Computed values

According to r2SCAN+U, Sr₃FeGe₂O₉ (P3̄m1) (remark: metallic, and in good metals electrons carry most of the heat) has a Pugh's ductility index (B/G) of 1.55, a speed of longitudinal sound waves of 6.88 km/s, a transverse speed of sound of 4.05 km/s, an average elastic wave velocity vm of 4.49 km/s, a Debye temperature θD of 597 K and a minimum lattice thermal conductivity of 1.7 W/(m·K).

According to DFT-r2SCAN, Au₂In₄Sb (I4mm) has a density of states within about 0.2 eV of the Fermi energy of 0.385 states/eV per atom.

According to r2SCAN, harmonic, Ni2B (I4/mcm) has a lowest Γ-point optical phonon frequency (r2SCAN, negative if imaginary) of 159 cm^-1, a highest Γ-point phonon frequency without LO-TO splitting (r2SCAN) of 498 cm^-1, a minimum r2SCAN phonon frequency at cell-doubling zone-boundary points (negative if imaginary) of 123 cm^-1, a largest imaginary phonon frequency (r2SCAN, given as negative, 0 if none) of 0 cm^-1, a maximum phonon frequency (r2SCAN) of 568 cm^-1 and an average phonon frequency ⟨ω⟩ calculated with r2SCAN of 306 cm^-1.

According to r2SCAN with HSE06 band edges, Cu in an interstitial position in rutile magnesium fluoride (at the allowed chemical potentials that minimize its formation energy) has a formation energy (charge +3, Fermi level at VBM) of -4.95 eV, a formation energy (charge +2, Fermi level at VBM) of -4.82 eV, a formation energy (charge +1, Fermi level at VBM) of -1.45 eV, a formation energy (charge 0, Fermi level at VBM) of 6.25 eV and a formation energy (charge -1, Fermi level at VBM) of 14.00 eV.

According to DFT-r2SCAN, MoFeNi₆ (P4/mmm) has a bulk resistivity times mean free path along the axis where the product is largest of 16.8 ×10⁻¹⁶ Ω m² and a spin polarization of the current of 45 %.

At the DFT-r2SCAN level, Br substituting for Se (next to 3 Ta) in a sheet of VTaCSe2 (5.56% Br) shows a distance between the outermost atomic planes of 5.730 Å, an average bond length at the dopant site (3 nearest neighbors) of 2.705 Å and a relative variation of the area per atom of 0.377 %.

According to DFT-r2SCAN, Pt₂InSn (Pmmn) has an absorption cross section per unit volume of a small sphere in water from 400 to 700 nm of 18 μm²/μm³ and an absorption cross section per unit volume of a small sphere in water from 700 to 1350 nm of 7.3 μm²/μm³.

At the DFT-HSE06 level, Ca₂ZrF₈ (I4̄2m) shows a computed minimum direct band gap of 8.90 eV and a computed Eg (with SOC) of 8.90 eV.